Task: estimate the r²SCAN result for the 155Gd Mössbauer effect in alpha-Gd$_{2}$Mo$_{3}$O$_{12}$.
Answer: Gd Mössbauer isomer shift with respect to a source in SmPd$_{3}$ 0.58 mm/s, quadrupolar coupling constant at the Gd nucleus -2.44 mm/s, principal EFG component V$_{zz}$ at the Gd site -5.53 ×10²¹ V/m² and (V$_{xx}$ − V$_{yy}$)/V$_{zz}$ at the Gd site 0.34